Computed values

The point defect Sn_Sb in cubic niobium iron antimonide NbFeSb [F-43m] (in the growth environment that most promotes this defect) was studied in r2SCAN with HSE06 band edges, where its formation energy E_f of the defect with charge 0 for a Fermi level at the top of the valence band equals 0.94 eV and its formation energy E_f of the defect with charge -1 for a Fermi level at the top of the valence band equals 0.95 eV. Within r2SCAN+rVV10 with HSE06 band edges, the point defect Vac_Sb in monoclinic SbS2 [C2/m] (in the growth environment that most promotes this defect) (remark: further charges may be stable) is found to have a formation energy E_f of the defect with charge 0 for a Fermi level at the top of the valence band of 1.75 eV and a formation energy E_f of the defect with charge -1 for a Fermi level at the top of the valence band of 1.91 eV. Within r2SCAN+rVV10 with HSE06 band edges, the point defect Vac_Te in monoclinic silver zinc indium telluride AgZnInTe3 [Cm] (at (0.49, 0, 0.25) on Wyckoff site 2a, growth optimized to form this defect) (remark: further charges may be stable) is found to have a formation energy E_f of the defect with charge +2 for a Fermi level at the top of the valence band of 1.91 eV, a formation energy E_f of the defect with charge +1 for a Fermi level at the top of the valence band of 2.04 eV and a formation energy E_f of the defect with charge 0 for a Fermi level at the top of the valence band of 1.96 eV. The point defect Zn_Mg in monoclinic magnesium zinc selenide MgZnSe2 [Cm] (at (0.25, 0, 0.74) on Wyckoff site 2a, growth optimized to form this defect) was studied in r2SCAN+rVV10 with HSE06 band edges, where its formation energy E_f of the defect with charge 0 for a Fermi level at the top of the valence band equals -0.03 eV.